Within r2SCAN+U, VTiKF₆ (space group C2/c, No. 15) is found to have a mean K Bader volume of 20.6 Å^3, a mean Ti Bader volume of 8.2 Å^3, a mean V Bader volume of 10.9 Å^3 and a mean F Bader volume of 16.5 Å^3.
Sc₂SbN (space group P4/nmm, No. 129) was studied in r2SCAN, where its mean Sc Bader volume equals 10.7 Å^3, its mean Sb Bader volume equals 39.1 Å^3 and its mean N Bader volume equals 14.4 Å^3.
CoY₇I₁₂ (space group R3̄, No. 148) was studied in r2SCAN+rVV10, where its mean Y Bader volume equals 17.3 Å^3, its mean Co Bader volume equals 34.5 Å^3 and its mean I Bader volume equals 47.4 Å^3.
CuTe₂Se₂ (space group C2/c, No. 15) was studied in r2SCAN+rVV10, where its mean Cu Bader volume equals 15.2 Å^3, its mean Te Bader volume equals 29.4 Å^3 and its mean Se Bader volume equals 27.9 Å^3.
Within r2SCAN, PbPt(SO4)2 (space group C2/m) is found to have a mean Pb Bader volume of 20.9 Å^3, a mean Pt Bader volume of 23.1 Å^3, a mean S Bader volume of 3.6 Å^3 and a mean O Bader volume of 14.9 Å^3.
ZrSbP₃O₁₂ (space group R3c, No. 161) was studied in r2SCAN, where its mean Zr Bader volume equals 10.0 Å^3, its mean Sb Bader volume equals 8.5 Å^3, its mean P Bader volume equals 2.7 Å^3 and its mean O Bader volume equals 16.6 Å^3.
In₂Ag₄CaBa (space group R3̄m, No. 166) was studied in r2SCAN, where its mean Ba Bader volume equals 30.6 Å^3, its mean Ca Bader volume equals 15.1 Å^3, its mean Ag Bader volume equals 26.8 Å^3 and its mean In Bader volume equals 27.7 Å^3.
Within r2SCAN, ZnFeCa₂N (space group P4/mmm, No. 123) is found to have a mean Ca Bader volume of 13.7 Å^3, a mean Fe Bader volume of 19.3 Å^3, a mean Zn Bader volume of 31.0 Å^3 and a mean N Bader volume of 14.7 Å^3.
Within r2SCAN+rVV10, Sr₂SiSe₄ (space group P2₁/m, No. 11) is found to have a mean Sr Bader volume of 19.7 Å^3, a mean Si Bader volume of 7.8 Å^3 and a mean Se Bader volume of 36.3 Å^3.
Within r2SCAN, Co₃SrAs₂ (space group P1̄, No. 2) is found to have a mean Sr Bader volume of 18.7 Å^3, a mean Co Bader volume of 12.5 Å^3 and a mean As Bader volume of 23.4 Å^3.
Mg₃Sb₂ (space group C2/m, No. 12) was studied in r2SCAN+rVV10, where its mean Mg Bader volume equals 7.8 Å^3 and its mean Sb Bader volume equals 55.7 Å^3.
Al₃AuLa₃Ge₂ (space group P6̄2m, No. 189) was studied in r2SCAN, where its mean La Bader volume equals 22.9 Å^3, its mean Au Bader volume equals 32.1 Å^3, its mean Al Bader volume equals 16.9 Å^3 and its mean Ge Bader volume equals 28.9 Å^3.
Ru₅TaHf₂B₂ (space group P4/mbm, No. 127) was studied in r2SCAN, where its mean Hf Bader volume equals 12.3 Å^3, its mean Ta Bader volume equals 12.9 Å^3, its mean Ru Bader volume equals 16.7 Å^3 and its mean B Bader volume equals 7.8 Å^3.
Within r2SCAN, BaLaAgSi3 (space group Fmmm) is found to have a mean Ba Bader volume of 26.1 Å^3, a mean La Bader volume of 24.4 Å^3, a mean Ag Bader volume of 24.6 Å^3 and a mean Si Bader volume of 23.8 Å^3.
Nb₂CTeSe (space group P3m1, No. 156) was studied in r2SCAN+rVV10, where its mean Nb Bader volume equals 12.5 Å^3, its mean C Bader volume equals 12.4 Å^3, its mean Te Bader volume equals 29.4 Å^3 and its mean Se Bader volume equals 25.8 Å^3.
Within r2SCAN, Ru₉VNb₂ (space group P4/mmm, No. 123) is found to have a mean Nb Bader volume of 11.9 Å^3, a mean V Bader volume of 9.1 Å^3 and a mean Ru Bader volume of 15.2 Å^3.
Within r2SCAN+rVV10, PaIn₃Pb₂Te₆ (space group C2/m, No. 12) is found to have a mean Pb Bader volume of 27.9 Å^3, a mean In Bader volume of 29.1 Å^3, a mean Pa Bader volume of 22.9 Å^3 and a mean Te Bader volume of 40.9 Å^3.
VNi9Si2 (space group P4/mmm) was studied in r2SCAN, where its mean V Bader volume equals 8.9 Å^3, its mean Ni Bader volume equals 10.7 Å^3 and its mean Si Bader volume equals 10.9 Å^3.
Bi₃Eu₂SrNa₃ (space group Amm2, No. 38) was studied in r2SCAN+rVV10, where its mean Na Bader volume equals 10.4 Å^3, its mean Sr Bader volume equals 23.4 Å^3, its mean Eu Bader volume equals 26.2 Å^3 and its mean Bi Bader volume equals 60.5 Å^3.
Within r2SCAN+U, PuInCdCl₆ (space group P3̄1c, No. 163) is found to have a mean Cd Bader volume of 16.0 Å^3, a mean In Bader volume of 33.1 Å^3, a mean Pu Bader volume of 20.7 Å^3 and a mean Cl Bader volume of 34.7 Å^3.
Within r2SCAN, ordered Hg₀.₅Zn₀.₅S (space group Pmc2₁, No. 26) is found to have a mean Hg Bader volume of 24.4 Å^3, a mean Zn Bader volume of 13.4 Å^3 and a mean S Bader volume of 26.2 Å^3.
MoY₃B₇ (space group Cmcm, No. 63) was studied in r2SCAN, where its mean Y Bader volume equals 13.8 Å^3, its mean Mo Bader volume equals 13.4 Å^3 and its mean B Bader volume equals 11.0 Å^3.
Within r2SCAN, ScPtP (space group P-62m) is found to have a mean Sc Bader volume of 10.1 Å^3, a mean Pt Bader volume of 20.3 Å^3 and a mean P Bader volume of 17.3 Å^3.
Y4PtAuSe2 (space group P2/m) was studied in r2SCAN+rVV10, where its mean Y Bader volume equals 15.6 Å^3, its mean Pt Bader volume equals 34.8 Å^3, its mean Au Bader volume equals 34.6 Å^3 and its mean Se Bader volume equals 32.0 Å^3.
Ta₄Ti₃Ba₂O₁₈ (space group P2₁/c, No. 14) was studied in r2SCAN, where its mean Ba Bader volume equals 23.4 Å^3, its mean Ti Bader volume equals 7.0 Å^3, its mean Ta Bader volume equals 9.0 Å^3 and its mean O Bader volume equals 13.3 Å^3.
Within r2SCAN+U+rVV10, CrIn₄Cl₇ (space group C2/m, No. 12) is found to have a mean In Bader volume of 26.8 Å^3, a mean Cr Bader volume of 10.0 Å^3 and a mean Cl Bader volume of 28.2 Å^3.
PdErSb (space group F4̄3m, No. 216) was studied in r2SCAN, where its mean Er Bader volume equals 16.3 Å^3, its mean Pd Bader volume equals 22.3 Å^3 and its mean Sb Bader volume equals 30.6 Å^3.
Within r2SCAN+rVV10, Fe₃Fr₂S₄ (space group Ibam, No. 72) is found to have a mean Fr Bader volume of 36.4 Å^3, a mean Fe Bader volume of 12.7 Å^3 and a mean S Bader volume of 28.2 Å^3.
AlCuZr (space group P6̄2m, No. 189) was studied in r2SCAN, where its mean Zr Bader volume equals 15.2 Å^3, its mean Cu Bader volume equals 22.3 Å^3 and its mean Al Bader volume equals 12.1 Å^3.
Within r2SCAN, Sn₂CuTi (space group P4/nmm, No. 129) is found to have a mean Ti Bader volume of 12.4 Å^3, a mean Cu Bader volume of 14.8 Å^3 and a mean Sn Bader volume of 23.7 Å^3.
Zn₅Au₄Ir (space group P4/mmm, No. 123) was studied in r2SCAN, where its mean Ir Bader volume equals 18.4 Å^3, its mean Au Bader volume equals 19.7 Å^3 and its mean Zn Bader volume equals 10.9 Å^3.
Pb₄Rb₃F₁₂ (space group Im3̄, No. 204) was studied in r2SCAN, where its mean Rb Bader volume equals 27.0 Å^3, its mean Pb Bader volume equals 20.8 Å^3 and its mean F Bader volume equals 17.6 Å^3.